1. CuPtFe (space group Imm2): r2SCAN cell volume V (6 atoms) 78.76 Å³, volume per atom 13.13 Å³
2. Cr6RuIrN2 (space group P4/mmm): PBE volume of the unit cell (Z = 1) 110.5 Å³
3. FeBr₂ (space group P3̄m1): MACE-MPA-0 (a learned potential that was trained on PBE), at its own relaxed structure and not DFT's cell volume V (3 atoms) 80.10 Å³
4. Sc₄AsTeSe₃ (space group Cm): r2SCAN volume of the unit cell 423.9 Å³, number of formula units Z 2
5. Nb3Br8 (space group R-3m): r²SCAN0 volume of the unit cell (hexagonal axes, Z = 6) 1780 Å³, volume per atom 26.97 Å³
6. Ir₂NbZr₂ (space group Immm): vdW-DF2 conventional cell volume (10 atoms) 205.6 Å³
7. In5AlAs4P2 (space group P1): HSE06 unit cell volume 317.4 Å³, number of atoms in the cell 12, volume per atom 26.45 Å³
8. AlPtCoSc (space group F4̄3m): r2SCAN unit-cell volume (16 atoms) 238.2 Å³, volume per atom 14.89 Å³